First-principles data

[WC] B3 beryllium telluride, 0.5 GPa: computed direct band gap = 3.619 eV; vs experiment: BeTe (F-43m) at ambient pressure: smallest direct gap 4.2 eV
[DFT-PBEsol] SnSi2 (I-4m2): computed electronic band gap = 0.18 eV
[AFQMC on cohesion (against r2SCAN)] NaCl-type cesium fluoride: AFQMC correction to E_coh = 0.08 eV atom⁻¹
[DFT-PBEsol] UON (F-43m): max. atomic moment = 0.86 μ_B, volume magnetization μ0M = 0.32 T, absolute value of the spin polarization at EF = 93 %, energy of the lowest non-ferromagnetic order relative to the ferromagnetic state = 36 meV per magnetic atom
[r2SCANh] CuMg2AlSe4 (I-4): formation enthalpy = -1.15 eV atom⁻¹
[DFT-PBE] famatinite Cu3SbS4 (I-42m), at 4 GPa: DOS within ~0.2 eV of EF = 0.227 states/eV per atom
[DFT (r2SCAN)] SrAg2Si2 (I4/mmm): ρ = 5.91 g/cm3, energy above the lowest-energy combination of other phases = 11 meV/atom, cohesive energy = 3.68 eV atom⁻¹, DOS at EF = 0.28 per eV per atom; vs experiment: density 5.94 g/cm³ (ThCr2Si2 type, X-ray density, X-ray diffraction)
[DFT (LDA)] Li2PdIn (F-43m), (110) facet, 6.7 Å thick layer: computed electronic band gap = 0.00 eV